First-principles data

DFT (r2SCAN) predicts that YbCuBi (space group P63mc) has a colour CIELAB (L*) of 74, a colour CIELAB (a*) of -3, a colour CIELAB (b*) of -10 and a colour CIELAB (C*) of 11. r²SCAN+rVV10 gives La5Bi4Te (space group Immm) a colour CIELAB (L*) of 68, a colour CIELAB (a*) of 0.00, a colour CIELAB (b*) of 0.00 and a colour CIELAB (C*) of 0.00. DFT (r2SCAN) gives SrRhZn (space group P4/nmm) a colour CIELAB (L*) of 74, a colour CIELAB (a*) of -7, a colour CIELAB (b*) of -3 and a colour CIELAB (C*) of 7. DFT (r2SCAN) predicts that Nb4AuSnB2 (space group P-6m2) has a colour CIELAB (L*) of 74, a colour CIELAB (a*) of 1, a colour CIELAB (b*) of -2 and a colour CIELAB (C*) of 3. r²SCAN+rVV10 gives NbTe3 (space group Cmcm) a colour CIELAB (L*) of 75, a colour CIELAB (a*) of -3, a colour CIELAB (b*) of 0.00 and a colour CIELAB (C*) of 3. DFT (r2SCAN) gives Au7Ge (space group Fm-3m) a colour CIELAB (L*) of 85, a colour CIELAB (a*) of 5, a colour CIELAB (b*) of 13 and a colour CIELAB (C*) of 14. DFT (r2SCAN) gives Pd5Zn3 (space group Pbam) a colour CIELAB (L*) of 82, a colour CIELAB (a*) of 1, a colour CIELAB (b*) of 3 and a colour CIELAB (C*) of 3. DFT (r2SCAN) gives CaLa2Pt (space group R3m) a colour CIELAB (L*) of 79, a colour CIELAB (a*) of -1, a colour CIELAB (b*) of 7 and a colour CIELAB (C*) of 7.